Formula; Space group; Method; States at the Fermi level per eV per atom of its element (H 1s); States at the Fermi level per eV per atom of its element (Se 4p); States at the Fermi level per eV per atom of its element (F 2p)
triclinic HSeF; P1; r2SCAN+rVV10; 0.00; 0.008; 0.00